Crystal  Symmetry  Case  Theory  Percentage ratio of third-order to harmonic forces under classical thermal sampling  Percentage contribution of four-phonon processes to the scattering of heat-carrying phonons  Tunnelling contribution as a percentage of thermal conductivity
SrPd4O8  R-3m, No. 166  at 600 K  DFT (r2SCAN)  23  9  10